ordered Sn0.5Ge0.5Se (Pmc21), T = 300 K by r2SCAN+rVV10 => cubic-to-harmonic force ratio in percent at classical thermal displacements 21, percentage of the inverse lifetime of heat-carrying phonons due to four-phonon collisions 13, wave-like tunneling share of κL in percent 4
Sr4Cu3In (Pmm2) by DFT (r2SCAN) => Sr 4d contribution to N(EF) in states per eV per Sr atom 0.70, Cu 3d contribution to N(EF) in states per eV per Cu atom 0.065, In 5s contribution to N(EF) in states per eV per In atom 0.027, In 5p contribution to N(EF) in states per eV per In atom 1.04
RbY(SeO3)Cl2 (P-1), holes by r2SCAN + spin-orbit coupling (remark: The holes are so heavy that they may hop rather than move in bands, which the calculation assumes) => absolute Seebeck coefficient S(T = 900 K) at doping level N = 1e+18 cm⁻³ 837 μV K⁻¹, absolute Seebeck coefficient S(T = 900 K) at doping level N = 1e+19 cm⁻³ 638 μV K⁻¹, absolute Seebeck coefficient S(T = 900 K) at doping level N = 1e+20 cm⁻³ 440 μV K⁻¹, absolute Seebeck coefficient S(T = 900 K) at doping level N = 1e+21 cm⁻³ 244 μV K⁻¹
ordered In0.75Al0.25 (Cmmm) by DFT (r2SCAN) => density 6.433 g/cc, nearest-neighbor distance averaged over all atoms 3.206 Å, a-axis lattice constant 6.644 Å, unit-cell edge length b 8.780 Å, c-axis lattice parameter 3.288 Å, average nearest-neighbor distance at the 12-coordinate In site 3.239 Å